With a calculation of effective masses (r2SCAN on HSE06's structure, without spin-orbit coupling), we obtain for cristobalite-type BAsO4 a m_h* along the lightest direction of 2.59 mₑ, a m_h* along the heaviest direction of 3.56 mₑ, a splitting between the top two valence bands at the VBM of 0.30 eV, a minimum same-k energy spacing from the lowest conduction band to the next near the conduction band minimum in r²SCAN of 3.00 eV and a closest approach in energy of the top valence band to the next lower band around the VBM of 0.00 eV.
Calculations on AgNO3·H2O (P1) with r2SCAN+D4 yield a m_h* along the lightest direction of 1.14 mₑ, a splitting between the top two valence bands at the VBM of 0.03 eV and an average in-plane hole effective mass of 1.38 mₑ.
With a calculation of effective masses (r2SCAN on HSE06's structure, without spin-orbit coupling), we obtain for In2CdSe4 (I-42m) a m_h* along the lightest direction of 0.64 mₑ, a m_h* along the heaviest direction of 0.97 mₑ, a splitting between the top two valence bands at the VBM of 0.00 eV, a closest approach in energy of the next band to the lowest conduction band in the vicinity of the CBM of 1.81 eV, a closest approach in energy of the top valence band to the next lower band around the VBM of 0.00 eV and a larger of mean m_e* and mean m_h* at the r²SCAN level of 0.72 mₑ.
With a calculation of effective masses (r2SCAN on HSE06's structure, without spin-orbit coupling), we obtain for SrGeTeO6 (P312) a m_h* along the lightest direction of 6.20 mₑ, a m_h* along the heaviest direction of 9.63 mₑ, a splitting between the top two valence bands at the VBM of 0.29 eV, a closest approach in energy of the next band to the lowest conduction band in the vicinity of the CBM of 2.82 eV and a closest approach in energy of the top valence band to the next lower band around the VBM of 0.04 eV.
With a calculation of effective masses (r2SCAN on HSE06's structure, without spin-orbit coupling), we obtain for CdSrGeO4 (I-4) a m_h* along the lightest direction of 1.82 mₑ, a m_h* along the heaviest direction of 2.84 mₑ, a splitting between the top two valence bands at the VBM of 0.82 eV, a minimum same-k energy spacing from the lowest conduction band to the next near the conduction band minimum in r²SCAN of 2.84 eV and a closest approach in energy of the top valence band to the next lower band around the VBM of 0.74 eV.
With a calculation of effective masses (r2SCAN on HSE06's structure, without spin-orbit coupling), we obtain for HfBa2O4 (I4/mmm) a m_h* along the lightest direction of 0.93 mₑ, a m_h* along the heaviest direction of 3.40 mₑ, a splitting between the top two valence bands at the VBM of 0.52 eV, a closest approach in energy of the next band to the lowest conduction band in the vicinity of the CBM of 0.14 eV and a closest approach in energy of the top valence band to the next lower band around the VBM of 0.24 eV.
Calculations on fergusonite NbYO4 (C2/c) with a calculation of effective masses (r2SCAN on HSE06's structure, without spin-orbit coupling) yield a m_h* along the lightest direction of 1.30 mₑ, a m_h* along the heaviest direction of 6.14 mₑ, a splitting between the top two valence bands at the VBM of 0.36 eV, a closest approach in energy of the next band to the lowest conduction band in the vicinity of the CBM of 0.00 eV, a closest approach in energy of the top valence band to the next lower band around the VBM of 0.15 eV and an energy separation between the CBM and the opposite-spin conduction band edge of 0.00 eV.
With a calculation of effective masses (r2SCAN on HSE06's structure, without spin-orbit coupling), we obtain for zinc-blende SrO (F-43m) a m_h* along the lightest direction of 2.82 mₑ, a m_h* along the heaviest direction of 2.82 mₑ, a splitting between the top two valence bands at the VBM of 0.67 eV, a closest approach in energy of the next band to the lowest conduction band in the vicinity of the CBM of 5.00 eV and a closest approach in energy of the top valence band to the next lower band around the VBM of 0.00 eV.
With r2SCAN+D4, we obtain for ordered ZrNI0.5Br0.5 (Pmm2) a m_h* along the lightest direction of 0.20 mₑ, a m_h* along the heaviest direction of 26.06 mₑ, a splitting between the top two valence bands at the VBM of 0.28 eV and a mean in-plane effective mass of electrons m_e* of 0.33 mₑ.
Calculations on SnWO4 (C2/c) with a calculation of effective masses (r2SCAN on HSE06's structure, without spin-orbit coupling) yield a m_h* along the lightest direction of 0.602 mₑ, a m_h* along the heaviest direction of 2.946 mₑ and a splitting between the top two valence bands at the VBM of 1.25 eV.
Calculations on kyawthuite (BiSbO4) with a calculation of effective masses (r2SCAN on HSE06's structure, without spin-orbit coupling) yield a m_h* along the lightest direction of 0.96 mₑ, a m_h* along the heaviest direction of 16.55 mₑ, a splitting between the top two valence bands at the VBM of 0.21 eV, a closest approach in energy of the next band to the lowest conduction band in the vicinity of the CBM of 0.61 eV and a closest approach in energy of the top valence band to the next lower band around the VBM of 0.10 eV.
With a calculation of effective masses (r2SCAN on HSE06's structure, without spin-orbit coupling), we obtain for ScSbO4 (I41md) a m_h* along the lightest direction of 1.88 mₑ, a m_h* along the heaviest direction of 1.91 mₑ, a splitting between the top two valence bands at the VBM of 0.38 eV, a closest approach in energy of the next band to the lowest conduction band in the vicinity of the CBM of 1.70 eV and a closest approach in energy of the top valence band to the next lower band around the VBM of 0.35 eV.
With a calculation of effective masses (r2SCAN on HSE06's structure, without spin-orbit coupling), we obtain for Cs2Al2As2O7 (P-3m1) a m_h* along the lightest direction of 5.73 mₑ, a splitting between the top two valence bands at the VBM of 0.04 eV, a closest approach in energy of the next band to the lowest conduction band in the vicinity of the CBM of 0.84 eV and a closest approach in energy of the top valence band to the next lower band around the VBM of 0.00 eV.
With a calculation of effective masses (r2SCAN on HSE06's structure, without spin-orbit coupling), we obtain for CaSr4BaO6 (Pmmm) a m_h* along the lightest direction of 0.31 mₑ, a splitting between the top two valence bands at the VBM of 0.36 eV, a closest approach in energy of the next band to the lowest conduction band in the vicinity of the CBM of 0.06 eV and a closest approach in energy of the top valence band to the next lower band around the VBM of 0.27 eV.
With r²SCAN, we obtain for LiTlSe (Pnma) a m_h* along the lightest direction of 0.44 mₑ, a m_h* along the heaviest direction of 1.42 mₑ, a density of states effective mass of holes m_dh of 1.11 mₑ, a splitting between the top two valence bands at the VBM of 0.62 eV, a closest approach in energy of the top valence band to the next lower band around the VBM of 0.26 eV and a magnitude of the exchange splitting of the valence band edge of 0.00 eV.
With a calculation of effective masses (r2SCAN on HSE06's structure, without spin-orbit coupling), we obtain for Ge2TeO6 (P-31m) a m_h* along the lightest direction of 0.42 mₑ, a m_h* along the heaviest direction of 0.59 mₑ, a splitting between the top two valence bands at the VBM of 2.16 eV, a closest approach in energy of the next band to the lowest conduction band in the vicinity of the CBM of 0.00 eV and a closest approach in energy of the top valence band to the next lower band around the VBM of 1.93 eV.
With a calculation of effective masses (r2SCAN on HSE06's structure, without spin-orbit coupling), we obtain for RhPS (P213) a m_h* along the lightest direction of 0.45 mₑ, a m_h* along the heaviest direction of 0.45 mₑ, a splitting between the top two valence bands at the VBM of 0.29 eV, a closest approach in energy of the next band to the lowest conduction band in the vicinity of the CBM of 0.14 eV, a closest approach in energy of the top valence band to the next lower band around the VBM of 0.00 eV and an energy separation between the CBM and the opposite-spin conduction band edge of 0.00 eV.
With a calculation of effective masses (r2SCAN on HSE06's structure, without spin-orbit coupling), we obtain for Ga2MgN2 (R-3m) a m_h* along the lightest direction of 0.18 mₑ, a m_h* along the heaviest direction of 6.54 mₑ, a splitting between the top two valence bands at the VBM of 0.81 eV, a closest approach in energy of the next band to the lowest conduction band in the vicinity of the CBM of 3.13 eV and a closest approach in energy of the top valence band to the next lower band around the VBM of 0.71 eV.
Calculations on GaSr2SbO6 (R-3) with a calculation of effective masses (r2SCAN on HSE06's structure, without spin-orbit coupling) yield a m_h* along the lightest direction of 1.76 mₑ, a m_h* along the heaviest direction of 1.79 mₑ, a splitting between the top two valence bands at the VBM of 0.88 eV, a minimum same-k energy spacing from the lowest conduction band to the next near the conduction band minimum in r²SCAN of 4.17 eV and a closest approach in energy of the top valence band to the next lower band around the VBM of 0.00 eV.
With a calculation of effective masses (r2SCAN on HSE06's structure, without spin-orbit coupling), we obtain for GaZnBO4 (I-4) a m_h* along the lightest direction of 2.46 mₑ, a m_h* along the heaviest direction of 2.95 mₑ, a splitting between the top two valence bands at the VBM of 0.43 eV, a closest approach in energy of the next band to the lowest conduction band in the vicinity of the CBM of 4.21 eV and a closest approach in energy of the top valence band to the next lower band around the VBM of 0.26 eV.
With a calculation of effective masses (r2SCAN on HSE06's structure, without spin-orbit coupling), we obtain for InBiNa4O6 (C2) a m_h* along the lightest direction of 8.24 mₑ, a m_h* along the heaviest direction of 17.9 mₑ, a splitting between the top two valence bands at the VBM of 0.06 eV, a closest approach in energy of the next band to the lowest conduction band in the vicinity of the CBM of 3.75 eV and a closest approach in energy of the top valence band to the next lower band around the VBM of 0.00 eV.
With r²SCAN, we obtain for ZrGeTe3Se (P21/m) a m_h* along the lightest direction of 0.18 mₑ, a m_h* along the heaviest direction of 17.86 mₑ, a density of states effective mass of holes m_dh of 1.19 mₑ, a splitting between the top two valence bands at the VBM of 0.72 eV, a closest approach in energy of the top valence band to the next lower band around the VBM of 0.46 eV and a magnitude of the exchange splitting of the valence band edge of 0.00 eV.
Calculations on YGeTe3 (R-3) with r2SCAN+D4 yield a m_h* along the lightest direction of 0.56 mₑ, a m_h* along the heaviest direction of 1.27 mₑ, a splitting between the top two valence bands at the VBM of 0.00 eV and a N_v*K* (electrons) of 9.6.
With a calculation of effective masses (r2SCAN on HSE06's structure, without spin-orbit coupling), we obtain for ordered Mg0.5Zn0.5GeO3 (R3) a m_h* along the lightest direction of 1.93 mₑ, a m_h* along the heaviest direction of 4.77 mₑ, a splitting between the top two valence bands at the VBM of 0.26 eV, a closest approach in energy of the next band to the lowest conduction band in the vicinity of the CBM of 3.53 eV, a closest approach in energy of the top valence band to the next lower band around the VBM of 0.04 eV and an energy separation between the CBM and the opposite-spin conduction band edge of 0.00 eV.
Calculations on HgSiO3 (R-3) with a calculation of effective masses (r2SCAN on HSE06's structure, without spin-orbit coupling) yield a m_h* along the lightest direction of 0.85 mₑ, a m_h* along the heaviest direction of 2.25 mₑ, a splitting between the top two valence bands at the VBM of 0.48 eV, a closest approach in energy of the next band to the lowest conduction band in the vicinity of the CBM of 4.08 eV and a closest approach in energy of the top valence band to the next lower band around the VBM of 0.04 eV.
Calculations on TaLaO4 (Cmc21) with a calculation of effective masses (r2SCAN on HSE06's structure, without spin-orbit coupling) yield a m_h* along the lightest direction of 1.46 mₑ, a m_h* along the heaviest direction of 21.34 mₑ, a splitting between the top two valence bands at the VBM of 0.22 eV, a closest approach in energy of the next band to the lowest conduction band in the vicinity of the CBM of 0.00 eV and a closest approach in energy of the top valence band to the next lower band around the VBM of 0.00 eV.
With a calculation of effective masses (r2SCAN on HSE06+D3's structure, without spin-orbit coupling), we obtain for AgRbTe (Pmma) a m_h* along the lightest direction of 0.41 mₑ, a m_h* along the heaviest direction of 1.30 mₑ, a splitting between the top two valence bands at the VBM of 0.89 eV, a closest approach in energy of the next band to the lowest conduction band in the vicinity of the CBM of 0.56 eV and a closest approach in energy of the top valence band to the next lower band around the VBM of 0.55 eV.
With a calculation of effective masses (r2SCAN on HSE06's structure, without spin-orbit coupling), we obtain for AlSbO4 (Cmmm) a m_h* along the lightest direction of 1.06 mₑ, a m_h* along the heaviest direction of 1.77 mₑ, a splitting between the top two valence bands at the VBM of 0.69 eV, a minimum same-k energy spacing from the lowest conduction band to the next near the conduction band minimum in r²SCAN of 3.54 eV and a closest approach in energy of the top valence band to the next lower band around the VBM of 0.60 eV.
Calculations on Sn2CaN2 (P-3m1) with a calculation of effective masses (r2SCAN on HSE06's structure, without spin-orbit coupling) yield a m_h* along the lightest direction of 0.22 mₑ, a m_h* along the heaviest direction of 2.40 mₑ, a splitting between the top two valence bands at the VBM of 1.22 eV, a closest approach in energy of the next band to the lowest conduction band in the vicinity of the CBM of 0.17 eV, a closest approach in energy of the top valence band to the next lower band around the VBM of 1.12 eV and a larger of mean m_e* and mean m_h* at the r²SCAN level of 0.87 mₑ.
With a calculation of effective masses (r2SCAN on HSE06's structure, without spin-orbit coupling), we obtain for BiGeAsO6 (P312) a m_h* along the lightest direction of 0.42 mₑ, a m_h* along the heaviest direction of 0.78 mₑ, a splitting between the top two valence bands at the VBM of 1.51 eV, a closest approach in energy of the next band to the lowest conduction band in the vicinity of the CBM of 1.15 eV and a closest approach in energy of the top valence band to the next lower band around the VBM of 1.33 eV.
With a calculation of effective masses (r2SCAN on HSE06's structure, without spin-orbit coupling), we obtain for PbTiO3 (Amm2) a m_h* along the lightest direction of 0.31 mₑ, a m_h* along the heaviest direction of 0.89 mₑ, a splitting between the top two valence bands at the VBM of 1.79 eV, a closest approach in energy of the next band to the lowest conduction band in the vicinity of the CBM of 0.33 eV and a closest approach in energy of the top valence band to the next lower band around the VBM of 1.67 eV.
With a calculation of effective masses (r2SCAN on HSE06's structure, without spin-orbit coupling), we obtain for Ga2ScTlO6 (Cm) a m_h* along the lightest direction of 1.28 mₑ, a m_h* along the heaviest direction of 38.07 mₑ, a splitting between the top two valence bands at the VBM of 0.22 eV, a closest approach in energy of the next band to the lowest conduction band in the vicinity of the CBM of 2.67 eV and a closest approach in energy of the top valence band to the next lower band around the VBM of 0.05 eV.